Computed values

crystal, symmetry, functional, remark, result
monoclinic As3 P1 Si2 Zn2, C2, r2SCAN+rVV10, -, cell volume V 329.4 Å³; number of formula units Z 2; volume per atom 20.59 Å³
cubic Hf1 N4 W3, Pm-3m, DFT-r2SCAN, -, cell volume V (8 atoms) 83.92 Å³
orthorhombic Ag1 Au1 In2 Te4, Pbam, r2SCAN+rVV10, -, cell volume V 500.5 Å³; number of formula units Z 2; volume per atom 31.28 Å³
YSc4AlN6, Pmmm, DFT (LDA), -, cell volume V (Z = 1) 132.2 Å³
rhombohedral Ag2 Cr3 S8 Sb1, R-3m, DFT-r2SCAN, -, cell volume V (hexagonal axes) 824.0 Å³; number of formula units Z 3
In2CF2, R-3m, rev-vdW-DF2, -, cell volume V (hexagonal axes) 218.3 Å³; number of atoms in the cell 15
MnHfO3, Pnma, PBE+U, -, cell volume V (20 atoms) 239.4 Å³; volume per atom 11.97 Å³
tetragonal La2 N1 Ni1 Pd1, P4/mmm, DFT-r2SCAN, -, cell volume V 98.90 Å³; number of formula units Z 1
trigonal Be8 O1 Se7, P3m1, DFT-PBEsol, -, cell volume V (16 atoms) 246.7 Å³
orthorhombic Ge2 La3 Zn1, Pnma, DFT-r2SCAN, -, cell volume V 655.2 Å³; number of atoms in the cell 24
Fe3CoPd4Mn4Ni4, P2/m, DFT-PBEsol, doubtful, cell volume V (Z = 1) 191.4 Å³
triclinic O6 Si1 Sn1 Ti1, P1, rigid-ion Morse (force field), -, cell volume V (9 atoms) 137.0 Å³